* LiCrGe2O6 [P21/c]: BLYP conventional cell volume (40 atoms) 463.6 Å³, volume per atom 11.59 Å³
* Ga2InCuLa [Imm2]: r2SCAN meta-GGA conventional cell volume (10 atoms) 206.5 Å³
* Al2NiMn [I4/mmm]: r2SCAN meta-GGA conventional cell volume 101.9 Å³, number of atoms in the cell 8
* Al [P6/mmm]: DFT-LDA conventional cell volume (3 atoms) 49.32 Å³
* RuPu3Ca4N8 [R-3m]: r2SCAN meta-GGA conventional cell volume (hexagonal axes) 667.2 Å³, number of atoms in the cell 48
* GaTa2C MAX phase [P6_3/mmc]: r2SCAN meta-GGA conventional cell volume (8 atoms) 113.6 Å³
* HgAg2F6 [P-1]: r2SCAN+rVV10 conventional cell volume 129.0 Å³, number of atoms in the cell 9
* NiMnBaAs2 [F222]: DFT (PBEsol) conventional cell volume (20 atoms) 398.2 Å³
* ordered InTe0.5Se0.5 [Cm]: r2SCAN+D4 conventional cell volume 244.8 Å³, number of atoms in the cell 8, volume per atom 30.59 Å³
* Be3Na2S4 [P-4m2]: r2SCAN meta-GGA conventional cell volume (Z = 1) 142.2 Å³
* Ge4Se3S [Pm]: DFT-LDA conventional cell volume 165.3 Å³, number of formula units Z 1
* ZnCd5Ca2Ba [C2/m]: r2SCAN meta-GGA conventional cell volume (Z = 4) 977.0 Å³
* In4CoLa [Cmcm]: r2SCAN meta-GGA conventional cell volume (Z = 4) 554.2 Å³
* In2LaSrAs3 [P2_1/m]: r2SCAN+rVV10 conventional cell volume (14 atoms) 400.8 Å³
* orthorhombic LaScO3 [Pnma]: r2SCAN meta-GGA conventional cell volume 266.2 Å³, number of formula units Z 4, volume per atom 13.31 Å³
* Nb3W2 [Fmmm]: DFT (PBEsol) conventional cell volume 332.9 Å³, number of formula units Z 4
* LiBO2 [Pnma]: r2SCAN meta-GGA conventional cell volume (16 atoms) 153.1 Å³
* Zn4RhIrSi2 [P-6m2]: PET-OMAD-S (machine-learned potential) conventional cell volume (Z = 1) 115.4 Å³, volume per atom 14.42 Å³
* NdZnGa [P63mc]: r2SCAN meta-GGA conventional cell volume (6 atoms) 130.4 Å³
* Rb2ZrF6 [P-3m1]: B3LYP conventional cell volume (Z = 1) 167.1 Å³, volume per atom 18.57 Å³
* Ta4Nb2C3P3 [C2/c]: r2SCAN meta-GGA conventional cell volume 649.9 Å³, number of atoms in the cell 48
* Mo2LaO6 [C2/m]: r2SCAN+U conventional cell volume 490.3 Å³, number of atoms in the cell 36, volume per atom 13.62 Å³
* BiIn2Au3 [R-3m]: r2SCAN meta-GGA conventional cell volume (hexagonal axes) 425.7 Å³, number of formula units Z 3
* C4H12Mo5N2O16 [C2/c]: r2SCAN+U+rVV10 conventional cell volume 1655 Å³, number of atoms in the cell 156
* Er2Mn17B3 [R-3m]: DFT (PBE) conventional cell volume (hexagonal axes, Z = 3) 797.9 Å³
* TiSrNa2O4 [I-42m]: r2SCAN meta-GGA conventional cell volume (Z = 2) 225.1 Å³
* Ca3Si2P4 [P2_1/c]: r2SCAN meta-GGA conventional cell volume (Z = 4) 787.0 Å³
* KAgO2 [C2/c]: DFT (PBEsol) conventional cell volume 312.0 Å³, number of formula units Z 4
* PdRb2Se2 [Immm]: DFT (PBEsol) conventional cell volume 286.3 Å³, number of atoms in the cell 10
* HfCuGa [Immm]: DFT (PBEsol) conventional cell volume 189.0 Å³, number of atoms in the cell 12
* YCdRbF6 [P312]: optB88-vdW conventional cell volume 176.0 Å³, number of formula units Z 1
* LaCa [P4/nmm]: MACE-MPA-0 (machine-learned potential) conventional cell volume (Z = 2) 158.9 Å³, volume per atom 39.72 Å³